DFT results

1. Ca₂BN₂H (P2₁/m): r²SCAN total spin moment 0.00 μB per formula unit
2. Al₁₄Mg₃O₂₄ (Cm): r²SCAN total spin moment 0.00 μB/formula unit
3. Ga₇Fe₁₆Sc₆ (Fm-3m): r²SCAN total spin moment per formula unit 38.83 μB
4. Zn₂Pt₃Ti (P4/mmm): r²SCAN total magnetic moment per formula unit 0.00 μB
5. Al₈Sb₇N (C2): r²SCAN+rVV10 magnetic moment per formula unit 0.00 μB
6. Pt₂FeCr (I-4m2): HSE06 total magnetic moment per formula unit 0.07 μB
7. Hg₂Pb₂AgO₆ (C2/m): r²SCAN total magnetic moment 0.00 μB per formula unit
8. MoCaF₅ (C2/c): r²SCAN+U magnetic moment per formula unit 3.00 μB
9. La2RuBiO6 (Fm-3m): r²SCAN (remark: another spin order may be lower) magnetic moment 1.00 μB per formula unit
10. PtSbI (P4₂/mmc): r²SCAN+rVV10 total magnetization 0.00 μB per formula unit
11. PdNi₃ (Fm-3m): r²SCAN (remark: another spin order may be lower) net magnetic moment 2.40 μB/formula unit
12. LiBO2 (I-42d): HSE06 total magnetization 0.00 μB per formula unit
13. SnMnRb₂S₄ (I-42m): N12 net magnetic moment 0.00 μB per formula unit
14. TiCuNaS₃ (Pnma): r²SCAN magnetic moment 0.00 μB per formula unit
15. Nb₄PtCo₂Se₁₂ (C2/m): r²SCAN+rVV10 net magnetic moment 0.00 μB per formula unit
16. TiPt₃Ag₂Se₆ (P-3m1): r²SCAN+rVV10 total spin moment per formula unit 0.00 μB
17. BaIn2PaCl8 (Pmmm): r²SCAN+rVV10 net moment 0.00 μB/formula unit
18. Hf₂Se₃ (P6₃/mmc): r²SCAN+rVV10 magnetic moment per formula unit 0.00 μB
19. Ge₇WTe₁₆ (I-4): r²SCAN+rVV10 magnetic moment 0.00 μB/formula unit
20. CuB₃S₄ (C2/m): r²SCAN total magnetic moment 0.00 μB per formula unit
21. Bi₂Ge₃O₉ (P6₃/m): r²SCAN+rVV10 total spin moment per formula unit 0.00 μB
22. CoVP₂S₆ (C2): r²SCAN+rVV10 total magnetization 0.00 μB per formula unit
23. Cs4Ag3SrF12 (Im-3m): r²SCAN total magnetic moment per formula unit 3.0 μB
24. Pd₄Gd₂SiGe₃ (Amm2): HSE06 (remark: another spin order may be lower) total spin moment 14.34 μB/formula unit
25. CsAgPuSe3 (Cmcm): r²SCAN+rVV10 magnetic moment 0.00 μB per formula unit
26. CrB-type AlZr (Cmcm): r²SCAN+rVV10 net magnetic moment 0.00 μB per formula unit
27. Sc₅C (R-3m): r²SCAN (remark: the magnetic order is undecided) total spin moment 2.35 μB per formula unit
28. InFe₂Sb (P-6m2): PBE (remark: another spin order may be lower) total magnetization 3.94 μB per formula unit
29. ZrHf₂CN₂ (C2/c): r²SCAN total magnetic moment 0.00 μB per formula unit
30. marcasite-type ruthenium diphosphide: r²SCAN+rVV10 total magnetization 0.00 μB per formula unit
31. AgOsGd₂ (Fm-3m): r²SCAN total spin moment 14.46 μB/formula unit
32. VGdO₃ (Pnma): r²SCAN+U net magnetic moment 5.0 μB per formula unit